Calculated properties

| Formula | Theory | Unit cell volume [Å³] | Number of formula units Z |
|---|---|---|---|
| rock-salt indium(III) arsenide | DFT-PBEsol | 180.0 | 4 |